At the PBEsol level, rhombohedral Pb3Zn2S4Se (space group R3m) shows a cell volume (hexagonal axes) of 757.5 Å³ and a number of atoms in the cell of 30.
At the PET-OMat-S (machine-learned potential) level, BeCd4S2Te3 (space group Cm) shows a cell volume of 586.3 Å³, a number of atoms in the cell of 20 and a volume per atom of 29.32 Å³.
According to r2SCAN+rVV10, tetragonal CsPt3Ga4 (space group P4/mmm) has a cell volume of 178.1 Å³ and a number of atoms in the cell of 8.
At the MACE-MPA-0 (machine-learned potential) level, Cu2InAlO4 (space group C2/m) shows a cell volume of 196.9 Å³ and a number of atoms in the cell of 16.